Calculated properties

At the r2SCAN+rVV10 level, BaIn2Se4 in Pnma shows a conventional cell volume of 748.2 Å³ and a number of atoms in the cell of 28.